r²SCAN predicts that CsCuC2 (P4_2/mmc) has a S_vib(50 K) of 32.0 J/(mol K), a S_vib(100 K) of 62.8 J/(mol K), a S_vib(200 K) of 105.6 J/(mol K), a S_vib(298 K) of 136.0 J/(mol K), a S_vib(600 K) of 195.2 J/(mol K) and a S_vib(1000 K) of 242.4 J/(mol K).
a learned potential, quasi-harmonic to first order, at constant pressure, without any electrons' part, on a structure that the potential relaxed and DFT didn't predicts that Mg3VO4 (Pm-3m) has a constant-pressure heat capacity at 300 K from a machine-learning potential of 151.2 J/(mol K).
a learned potential, quasi-harmonic to first order, at constant pressure, without any electrons' part, on a structure that the potential relaxed and DFT didn't predicts that Ni2HfSb (P6_3/mmc) has a constant-pressure heat capacity at 300 K from a machine-learning potential of 96.8 J/(mol K).
r2SCAN+rVV10 gives KLiAg2Cl6 (P1) an E_above_hull of 40 meV/atom, an energy of cohesion of 2.90 eV/atom, a DOS at the Fermi level of 0.10 per eV per atom, a band-structure Sommerfeld coefficient γ_band of 2.3 mJ/(mol K²) and a density of 3.23 g/cc.
PBEsol+DMFT gives Co2Pt2Ni (Imm2) (-2.25% biaxial strain in the (001) plane) a Sommerfeld parameter γ of 76.10 mJ/(mol K²).
r²SCAN predicts that Sr3Cu4Ga4 (Immm) has an E_above_hull of 55 meV/atom, an energy of cohesion of 3.25 eV/atom, a DOS at the Fermi level of 0.52 per eV per atom, a band-structure Sommerfeld coefficient γ_band of 13.4 mJ/(mol K²) and a density of 5.58 g/cc.
r2SCAN+U gives BaNiO2 (Cmcm) a S_vib(50 K) of 12.0 J/(mol K), a S_vib(100 K) of 32.4 J/(mol K), a S_vib(200 K) of 69.2 J/(mol K), a S_vib(298 K) of 98.8 J/(mol K), a S_vib(600 K) of 161.2 J/(mol K) and a S_vib(1000 K) of 210.0 J/(mol K).
r²SCAN gives Cs2S2O3·H2O (C2/m) a S_vib(50 K) of 51 J/(mol K), a S_vib(100 K) of 115 J/(mol K), a S_vib(200 K) of 205 J/(mol K), a S_vib(298 K) of 269 J/(mol K), a S_vib(600 K) of 403 J/(mol K) and a S_vib(1000 K) of 514 J/(mol K).
PBEsol+DMFT gives Fe2GaC (P6_3/mmc) (remark: not the ground state) a Sommerfeld parameter γ of 26.472 mJ/(mol K²).
r²SCAN gives ScIn (P4/mmm) an E_above_hull of 0.0 meV/atom, an energy of cohesion of 3.77 eV/atom, a DOS at the Fermi level of 0.54 per eV per atom, a band-structure Sommerfeld coefficient γ_band of 2.54 mJ/(mol K²) and a density of 5.96 g/cc.
r²SCAN gives MgAg6Au (P4/mmm) an E_above_hull of 64 meV/atom, an energy of cohesion of 2.88 eV/atom, a DOS at the Fermi level of 0.25 per eV per atom, a band-structure Sommerfeld coefficient γ_band of 4.80 mJ/(mol K²), a density of 10.37 g/cc and an E_form (SOC) of -0.088 eV/atom.
PBEsol+DMFT gives Sc3Ti3FeBi2 (P-62m) a Sommerfeld parameter γ of 47.727 mJ/(mol K²).
r2SCAN+U gives BaCrF5 (P2_12_12_1) a heat capacity at 50 K and constant volume of 33.6 J/(mol K), a heat capacity at 100 K and constant volume of 76.3 J/(mol K), a heat capacity at 200 K and constant volume of 124.6 J/(mol K), a heat capacity at 298 K and constant volume of 147.0 J/(mol K), a heat capacity at 600 K and constant volume of 166.6 J/(mol K) and a heat capacity at 1000 K and constant volume of 171.5 J/(mol K).
r²SCAN predicts that La4FeZn (C2/c) has an E_above_hull of 111 meV/atom, an energy of cohesion of 3.65 eV/atom, a DOS at the Fermi level of 0.95 per eV per atom, a band-structure Sommerfeld coefficient γ_band of 13.38 mJ/(mol K²) and a density of 6.28 g/cc.
r2SCAN+U predicts that Mg30AlVO32 (P4/mmm) has an E_above_hull of 58 meV/atom, a DOS at the Fermi level of 0.03 per eV per atom, a band-structure Sommerfeld coefficient γ_band of 3.8 mJ/(mol K²) and a density of 3.64 g/cc.
r²SCAN predicts that MgCuSn (P6_3mc) has an E_above_hull of 94 meV/atom, an energy of cohesion of 3.05 eV/atom, a DOS at the Fermi level of 0.45 per eV per atom, a band-structure Sommerfeld coefficient γ_band of 3.21 mJ/(mol K²), a density of 5.89 g/cc and an E_form (SOC) of -0.095 eV/atom.
PBEsol+DMFT gives the (110) surface of ScTiCo2 (P4/mmm) (8.4 Å film) a Sommerfeld parameter γ of 11.240 mJ/(mol K²).
r2SCAN+rVV10 gives amorphous germanium-antimony-tellurium-selenium (39 at.% Ge, 28 at.% Sb, 13 at.% Te and 20 at.% Se) (remark: a learned potential made the glass) a vibrational entropy at 300 K of 5.11 k_B per atom and a vibrational zero-point energy of 24.0 meV/atom.
r²SCAN gives CrPd5Se (P4/mmm) an E_above_hull of 45 meV/atom, an energy of cohesion of 3.98 eV/atom, a DOS at the Fermi level of 0.81 per eV per atom, a band-structure Sommerfeld coefficient γ_band of 13.37 mJ/(mol K²) and a density of 9.88 g/cc.
PBEsol+DMFT gives NbIrNiZn (I-4m2) a Sommerfeld parameter γ of 3.436 mJ/(mol K²).
r2SCAN+rVV10 predicts that a-B-Al-P-Si-O (cation ratio B:Al:P:Si = 48:29:14:9) (remark: a learned potential made the glass) has a vibrational entropy at 300 K of 1.66 k_B per atom and a vibrational zero-point energy of 113 meV/atom.
PBEsol+DMFT predicts that VSe2 (P4_2/mnm) has a Sommerfeld parameter γ of 11.766 mJ/(mol K²).
r²SCAN predicts that Sc2Zn3Al3 (Amm2) has an E_above_hull of 52 meV/atom, an energy of cohesion of 3.28 eV/atom, a DOS at the Fermi level of 0.39 per eV per atom, a band-structure Sommerfeld coefficient γ_band of 7.44 mJ/(mol K²) and a density of 4.59 g/cc.
r²SCAN gives SrAl7 (Fm-3m) an E_above_hull of 321 meV/atom, an energy of cohesion of 3.21 eV/atom, a DOS at the Fermi level of 0.29 per eV per atom, a band-structure Sommerfeld coefficient γ_band of 5.52 mJ/(mol K²) and a density of 3.01 g/cc.
r²SCAN gives Na4Mn3TiSe8 (R-3m) an E_above_hull of 2 meV/atom, an energy of cohesion of 3.56 eV/atom, a DOS at the Fermi level of 0.34 per eV per atom, a band-structure Sommerfeld coefficient γ_band of 12.8 mJ/(mol K²) and a density of 4.51 g/cc.
PBEsol+DMFT predicts that ZrTiPtSe6 (P3m1) has a Sommerfeld parameter γ of 2.655 mJ/(mol K²).
PBEsol+DMFT gives CrPt (Pmma) (on the lattice of VPt) a Sommerfeld parameter γ of 16.710 mJ/(mol K²).
PBEsol+DMFT gives the (100) face of SrNbIr (P4/nmm) (4.5 Å film) a Sommerfeld parameter γ of 18.177 mJ/(mol K²).
PBEsol+DMFT gives MgSc2Ni (P4/mmm) a Sommerfeld parameter γ of 8.400 mJ/(mol K²).
r2SCAN+rVV10 predicts that BaHfSe3 (P-1) has a heat capacity at 50 K and constant volume of 62.0 J/(mol K), a heat capacity at 100 K and constant volume of 97.5 J/(mol K), a heat capacity at 200 K and constant volume of 116.5 J/(mol K), a heat capacity at 298 K and constant volume of 121.0 J/(mol K), a heat capacity at 600 K and constant volume of 123.5 J/(mol K) and a heat capacity at 1000 K and constant volume of 124.5 J/(mol K).
r²SCAN predicts that RbGeIO6 (P312) has a S_vib(50 K) of 19.8 J/(mol K), a S_vib(100 K) of 54.0 J/(mol K), a S_vib(200 K) of 119.7 J/(mol K), a S_vib(298 K) of 177.3 J/(mol K), a S_vib(600 K) of 307.8 J/(mol K) and a S_vib(1000 K) of 415.8 J/(mol K).
r2SCAN+rVV10 gives amorphous Hf54Zr20Y15Si11 oxynitride with 35% N (remark: a learned potential made the glass) a vibrational entropy at 300 K of 2.36 k_B per atom and a vibrational zero-point energy of 70.9 meV/atom.